Computed values

[HSEsol] spinel ZnCr2Se4: spin moment of Cr = 2.96 μB; vs measured: ordered moment 3 μB (for Cr, 4.2 K)